First-principles data

Formula & Space group & Method & Result \\
\hline
rock-salt TiC & Fm-3m & GFN1-xTB (tight binding) & cell volume (Z = 4) 78.39 Å³ \\
W2MoSe3STe2 & Cm & rev-vdW-DF2 & unit cell volume 390.6 Å³; number of atoms in the cell 18 \\
yttrium indium sulfide (YInS3) & Cm & r2SCAN+D3(BJ)-ATM & cell volume V (Z = 2) 254.6 Å³; volume per atom 25.46 Å³ \\
TbZrO3Cl & C2/m & DFT (r2SCAN) & conventional cell volume 398.4 Å³; number of atoms in the cell 24 \\
EuBO3 & R3m & r2SCAN+rVV10 & unit cell volume (hexagonal axes) 168.0 Å³; number of formula units Z 3 \\
intermetallic Hf10NiBi5 & I422 & DFT (PBE) & unit cell volume 710.4 Å³; number of formula units Z 2; volume per atom 22.20 Å³ \\
Co5SiP2 & I-4m2 & r2SCAN+rVV10 & conventional cell volume (Z = 2) 198.1 Å³ \\
Al6SbAs5 & R3 & GFN1-xTB (tight binding) & unit cell volume (hexagonal axes) 799.7 Å³; number of atoms in the cell 36 \\